DFT results

Within r2SCAN, Ca2MgAl2Se6 in #1 is found to have a unit cell volume of 328.3 Å³, a number of formula units Z of 1 and a volume per atom of 29.85 Å³.